formula & space group & method & result \\
\hline
Y$_7$As$_3$ & P6$_3$mc & DFT (r2SCAN) & unit-cell volume 533.4 Å³; number of formula units Z 2 \\
BaLa$_2$O$_4$ & R$\bar{3}$m & r²SCAN+rVV10 & unit-cell volume (hexagonal axes) 370.2 Å³; number of atoms in the cell 21; volume per atom 17.63 Å³ \\
CdZnSi$_2$Sb$_4$ & I$\bar{4}$ & AM05 & unit-cell volume 458.7 Å³; number of formula units Z 2 \\
NiCu & C2/m & EAM (force field) & unit-cell volume 90.68 Å³; number of formula units Z 4 \\